Calculated properties

WGaN3 in Cc was studied in r2SCANh, where its unit cell volume equals 329.6 Å³, its number of formula units Z equals 4 and its volume per atom equals 16.48 Å³. Within r2SCAN+U, V3Sr2O9 in Cc is found to have a conventional cell volume of 740.9 Å³ and a number of atoms in the cell of 56. KFeO2 (potassium ferrite) in Cc was studied in r2SCAN+U, where its unit cell volume equals 505.3 Å³ and its number of atoms in the cell equals 32. SrAgLaIn in P4mm was studied in DFT (PBEsol), where its unit cell volume equals 116.1 Å³, its number of atoms in the cell equals 4 and its volume per atom equals 29.02 Å³. Within r2SCAN meta-GGA, WN in Pm-3m is found to have a volume of the unit cell of 68.94 Å³ and a number of formula units Z of 3. Pt2Ge in P6_3/mmc was studied in DFT (PBE), where its unit cell volume (6 atoms) equals 95.98 Å³. Within HISS, W3Ti in P4/mmm is found to have a conventional cell volume (4 atoms) of 62.83 Å³. Within r2SCAN meta-GGA, Ni3FeS4 in P-43m is found to have a conventional cell volume of 136.4 Å³, a number of formula units Z of 1 and a volume per atom of 17.05 Å³. Within revPBE, alpha-nickel monosulfide in P6_3/mmc is found to have a unit cell volume of 55.28 Å³, a number of atoms in the cell of 4 and a volume per atom of 13.82 Å³. Zn3Hg2Rh4H in I4/mmm was studied in DFT (PBEsol), where its conventional cell volume equals 273.2 Å³ and its number of formula units Z equals 2. Within HSEsol, K3InP2 in Ibam is found to have a volume of the conventional unit cell of 737.3 Å³ and a number of atoms in the cell of 24. MoTi3N2 in Imm2 was studied in DFT (PBEsol), where its unit cell volume (Z = 2) equals 146.3 Å³. GaPd5Zr in P4/mmm was studied in MACE-MPA-0 (machine-learned potential), where its unit-cell volume (7 atoms) equals 116.1 Å³ and its volume per atom equals 16.59 Å³. Within HSE06 hybrid DFT, Cu2SiS3 in Cmc2_1 is found to have a unit-cell volume (24 atoms) of 428.6 Å³. ScB4As5 in R3m was studied in PET-OMat-S (machine-learned potential), where its volume of the conventional unit cell (hexagonal axes, 30 atoms) equals 476.7 Å³. Ni2MgO3 in C2/c was studied in HSE06 hybrid DFT (remark: not the ground state), where its cell volume (24 atoms) equals 220.8 Å³.